- Ba$_3$SrNb$_2$O$_9$ [P$\bar{3}$m1], +2.4% uniaxial strain along [11-20], other dimensions held: DFT-PBEsol (remark: doubtful) hole effective mass (harmonic mean over directions) 1.833 m_e
- CsSb(PO$_4$)$_2$ [P$\bar{3}$]: DFT-r2SCAN mean Cs Bader volume 37.4 Å3, mean Sb Bader volume 8.4 Å3, mean P Bader volume 2.9 Å3, mean O Bader volume 16.1 Å3
- KSrNpCl$_6$ [P$\bar{3}$1c]: r2SCAN+U opposite-spin valence band edge below the VBM 2.20 eV, conduction band edge splitting ΔE$_c$ between spin channels 0.84 eV
- TiSnPtTe$_6$ [Cm], -3.6% biaxial strain in the (010) plane, other dimensions held: r2SCAN+rVV10 average distance from each atom to its closest neighbor 2.731 angstrom, shortest Sn–neighbor distance in the first coordination shell 2.854 angstrom, d$_{max}$ from Sn to its first coordination shell 2.911 angstrom
- Rh$_2$VSn [I4/mmm]: DFT-PBE magnetic moment 0.32 Bohr magnetons per atom
- LaGe [Cmcm]: DFT-r2SCAN average linear thermal expansion coefficient at 100 K 11.3 ppm/K, average linear thermal expansion coefficient at 200 K 13.4 ppm/K, average linear thermal expansion coefficient at room temperature 13.9 ppm/K, average linear thermal expansion coefficient at 400 K 14.1 ppm/K, average linear thermal expansion coefficient at 500 K 14.2 ppm/K
- MgSb2O4 [P42/mbc], temperature: 900, bands: hse06, carriers: electrons, doping: 19: phonons at Γ and the response to a field (r2SCAN) static dielectric constant ε$_s$ (AMSET input) 9.1, effective PO phonon energy ħω_PO 51 meV
- C$_{13}$H$_{13}$FN$_2$OS [P$\bar{1}$]: DFT-HSE06 computed min. direct gap 3.58 eV, computed E$_g$ (with SOC) 3.53 eV